Computed values

LDA gives monoclinic InAlS2 (C2/m, no. 12) a volume of the unit cell of 379.6 Å³ and a number of formula units Z of 4.
RPBE gives cubic CrSi (P213, no. 198) a unit cell volume (8 atoms) of 99.04 Å³ and a volume per atom of 12.38 Å³.
LDA predicts that monoclinic Si2STe3 (Cm, no. 8) has a unit cell volume of 364.8 Å³ and a number of atoms in the cell of 12.
PBEsol gives MgAgAs-type LuPtSb a cell volume V of 268.8 Å³, a number of formula units Z of 4 and a volume per atom of 22.40 Å³.
PBE gives orthorhombic AgInSeS (I212121, no. 24) a unit cell volume (Z = 4) of 431.7 Å³.
r2SCAN+D3(BJ) predicts that cubic Ca2RuH6 (Fm-3m, no. 225) has a unit cell volume (Z = 4) of 362.9 Å³ and a volume per atom of 10.08 Å³.
PBE gives tetragonal Mn3Sn2Ge3As6 (I-4, no. 82) a unit cell volume of 1189 Å³, a number of formula units Z of 4 and a volume per atom of 21.23 Å³.
PBEsol gives Zn4Te3S (P1) a unit-cell volume (8 atoms) of 203.8 Å³.
r2SCAN+U predicts that MnRhSnO6 (P42nm) has a unit cell volume of 191.2 Å³ and a number of formula units Z of 2.
PBEsol predicts that orthorhombic Y2PtSi (Amm2, no. 38) has a unit cell volume of 173.1 Å³ and a number of formula units Z of 2.
r²SCAN gives monoclinic YWO4Cl (C2/m, no. 12) a unit cell volume of 487.8 Å³ and a number of atoms in the cell of 28.
PBE predicts that tetragonal Na2PdI6 (I4/mmm, no. 139) has a unit cell volume (18 atoms) of 677.5 Å³ and a volume per atom of 37.64 Å³.
r²SCAN predicts that wolframite-type ScNbO4 (P2/c) has a cell volume V of 140.2 Å³, a number of formula units Z of 2 and a volume per atom of 11.68 Å³.
r²SCAN predicts that orthorhombic Ba3Au3In6SiGe2 (Fmm2, no. 42) has a conventional cell volume (Z = 4) of 1541 Å³.
RPBE gives hexagonal GaN a unit cell volume of 48.86 Å³, a number of formula units Z of 2 and a volume per atom of 12.22 Å³.
r2SCAN+U+rVV10 gives rhombohedral LiTi2Cl6 (R3, no. 146) a cell volume V (hexagonal axes) of 579.7 Å³ and a number of formula units Z of 3.
PBE predicts that monoclinic CoGe has a conventional cell volume of 214.1 Å³ and a number of formula units Z of 8.
vdW-DF2 gives tetragonal In4AlSb5 (I-4m2, no. 119) a unit-cell volume of 767.3 Å³ and a number of formula units Z of 2.
PBEsol gives orthorhombic MnFe2Pt4Ni5 (Pmmm, no. 47) a volume of the unit cell (Z = 1) of 149.2 Å³.
LDA gives SnHfO3 (R-3) a unit cell volume (hexagonal axes, Z = 6) of 479.4 Å³ and a volume per atom of 15.98 Å³.
r²SCAN gives monoclinic BaTaNbO6 (Cm, no. 8) a conventional cell volume of 282.2 Å³ and a number of atoms in the cell of 18.
MACE-MPA-0 (machine-learned potential) gives orthorhombic TiNbZn (Imm2, no. 44) (remark: doubtful: it relaxed to a cell whose proportions differ from the given one's by over 8%) a volume of the unit cell (Z = 2) of 100.0 Å³.
PBEsol predicts that monoclinic Sr3In2As4 (C2/m, no. 12) has a cell volume V of 528.8 Å³, a number of atoms in the cell of 18 and a volume per atom of 29.38 Å³.
MACE-MPA-0+D3(BJ) (machine-learned potential) predicts that monoclinic CdClI (P2/m, no. 10) has a cell volume (Z = 2) of 181.0 Å³.
r²SCAN predicts that monoclinic Rb2AcYTe4 (P2/m, no. 10) has a unit cell volume of 327.1 Å³ and a number of atoms in the cell of 8.
r2SCAN+rVV10 predicts that rhombohedral RbLuS2 (R-3m, no. 166) has a volume of the conventional unit cell (hexagonal axes) of 308.3 Å³, a number of atoms in the cell of 12 and a volume per atom of 25.69 Å³.
PBEsol gives tetragonal Ti2TaIr (P42/mmc, no. 131) a unit-cell volume of 125.8 Å³ and a number of atoms in the cell of 8.
HSE06 predicts that RbRhF6 (R-3m) has a cell volume V (hexagonal axes) of 408.8 Å³, a number of atoms in the cell of 24 and a volume per atom of 17.03 Å³.
LDA predicts that rock-salt ZnS has a unit cell volume of 124.7 Å³ and a number of atoms in the cell of 8.
GFN1-xTB (tight binding) predicts that wurtzite BP (P63mc) has a unit-cell volume of 47.93 Å³, a number of atoms in the cell of 4 and a volume per atom of 11.98 Å³.
EAM (force field) gives orthorhombic PtCu (Pmmn, no. 59) a unit cell volume of 51.57 Å³ and a number of atoms in the cell of 4.
PBEsol gives FeB-type ZrGe a unit cell volume (8 atoms) of 146.7 Å³ and a volume per atom of 18.33 Å³.